Computed values

* GeSb$_{2}$Se$_{2}$Te$_{2}$ [R$\bar{3}$m]: mBEEF unit cell volume (hexagonal axes) 546.5 Å³, number of formula units Z 3
* C8H7NO2 [P21]: r2SCAN+rVV10 unit cell volume (36 atoms) 327.2 Å³
* Mo$_{6}$NaS$_{8}$ [P$\bar{1}$]: r²SCAN unit cell volume (Z = 1) 297.4 Å³, volume per atom 19.83 Å³
* Al$_{3}$NiPt$_{2}$ [P$\bar{4}$m2]: SevenNet-l3i5 (machine-learned potential) unit cell volume (6 atoms) 103.6 Å³
* Co$_{3}$GeRuSi$_{3}$ [R3]: PET-OMat-S (machine-learned potential) unit cell volume (hexagonal axes, Z = 3) 285.3 Å³, volume per atom 11.89 Å³
* MnTe [P6$_{3}$/mmc]: PBEsol unit cell volume (Z = 2) 84.55 Å³
* BaCl$_{8}$Sr$_{3}$ [Pm$\bar{3}$m]: r2SCAN+rVV10 unit cell volume 348.7 Å³, number of formula units Z 1
* Al$_{2}$InNP$_{2}$ [Imm2]: r²SCAN unit cell volume 219.5 Å³, number of atoms in the cell 12
* ordered GeSe$_{0.5}$S$_{0.5}$ [P4/mmm]: PBE unit cell volume 85.40 Å³, number of atoms in the cell 4, volume per atom 21.35 Å³
* BrCl$_{5}$Pd$_{3}$ [P$\bar{1}$]: r2SCAN+rVV10 unit cell volume (Z = 2) 424.6 Å³
* CsKSeS [P3m1]: rMS-RPBEl unit cell volume 170.2 Å³, number of formula units Z 1, volume per atom 42.55 Å³
* AuGa$_{3}$Nb$_{2}$ [P6$_{3}$/mmc]: r²SCAN unit cell volume (12 atoms) 190.8 Å³